Q: What does DFT (r2SCAN) give for tetragonal ordered Si0.125Ge0.875 (P-4m2) (+3% uniaxial strain parallel to [001])?
A: The energy relative to the unstrained cell is 6.631 meV/atom and the uniaxial stress, positive in tension is 3.368 GPa.

Q: What does hybrid DFT (HSE06) give for orthorhombic K2InLiTeSe (I212121)?
A: The lowest optical phonon at the zone centre (negative if imaginary) is -110.4 cm⁻¹.

Q: What does r2SCAN+rVV10 give for P-421m AgYTe2(101) on Fdd2 Ag2O3(110)?
A: The work of separation is 3.44 J/m², the shortest distance across is 1.95 Å and the interface dipole is -1.04 eV.

Task: estimate the PET-OMAD-S (machine-learned potential) result for MgZn2O3 (Imm2).
Answer: volume 11.8 Å³ per atom

Task: estimate the r2SCAN+rVV10 result for monoclinic Am2OI3 (C2/m).
Answer: mean Bader charge (Am) 1.63 e, mean Bader charge (O) -1.36 e and mean Bader charge (I) -0.63 e

Q: What does DFT (r2SCAN) give for Ba3Hg10In (Immm) (remark: metallic, and in good metals electrons carry most of the heat)?
A: The bulk over shear modulus is 3.67, the longitudinal sound speed is 2.16 km/s, the transverse sound speed is 0.97 km/s, the mean sound speed is 1.09 km/s, the Debye temperature is 106 K and the minimum lattice thermal conductivity is 0.24 W/(m K).

Task: estimate the r2SCAN+U result for monoclinic Y2NiCoO6 (P21/c).
Answer: field gradient Vzz (Co) 12.6 ×10²¹ V/m², field gradient's asymmetry (Co) 0.67, quadrupole coupling size (Co) 128 MHz and highest NQR line (Co) 26.1 MHz

Q: What does DFT (r2SCAN) give for tetragonal CaIr2Al7 (I4/mmm)?
A: The volume is 17.8 Å³ per atom.

Task: estimate the DFT (r2SCAN) result for the (110) surface of Ni7Ir (Fm-3m) (ending in 4 Ni over Ni3Ir and, on the other side, ending in Ni3Ir over 4 Ni).
Answer: mean surface energy 2.50 J/m² and mean tensile surface stress averaged over directions 1.9 N/m

Q: What does r2SCAN+rVV10 give for monoclinic C9H9F3N2O3S (P21)?
A: The electron effective mass is 44.00 electron masses.

Task: estimate the hybrid DFT (HSE06) result for monoclinic MgTeO4 (P21/c).
Answer: calculated band gap 3.30 eV

Q: What does DFT (r2SCAN) give for monoclinic La5YS6 (C2/m)?
A: The mean Bader basin volume (La) is 22.7 Å³, the mean Bader basin volume (Y) is 15.8 Å³ and the mean Bader basin volume (S) is 28.0 Å³.

Task: estimate the r2SCAN+rVV10 result for tetragonal SnAs (I4mm).
Answer: plasma frequency 7.30 eV, rms Fermi velocity 14.0 ×10⁵ m/s, resistivity times mean free path 13.3 ×10⁻¹⁶ Ω m², lowest plasma frequency 2.74 eV, highest plasma frequency 8.72 eV and resistivity times mean free path along best axis 9.37 ×10⁻¹⁶ Ω m²

Q: What does r2SCAN+rVV10 with HSE06 band edges give for a substitutional N impurity at the Se site in tetragonal BaSe3 (P-421m) (2c site (0, 0.5, 0.17), most favorable growth conditions for this defect)?
A: The formation energy with Fermi level in mid gap is 3.65 eV.

Q: What does r2SCAN+rVV10 give for K2MnU2Se6 (C2/m)?
A: The magnetisation is 0.32 T and the spin polarisation at Fermi level is 100 %.

Q: What does DFT (r2SCAN) give for LuRh3C (Pm-3m)?
A: The interband ε2 (0.5 eV) is 19, the interband ε2 (0.75 eV) is 23, the interband ε2 (1 eV) is 32, the interband ε2 (1.25 eV) is 32, the interband ε2 (1.5 eV) is 21 and the interband ε2 (2 eV) is 22.